Calculated properties

* Al2Ge2O7 (space group #10): DD-r²SCANH with spin-orbit coupling calculated band gap Eg 6.2 eV
* Ba3MgTe2O9 (space group #164): r2SCAN rigidity modulus 72.0 GPa, E-modulus 181 GPa, ν 0.26, ρ 6.44 g/cm3, bulk modulus (K) 123 GPa, universal elastic anisotropy index 0.17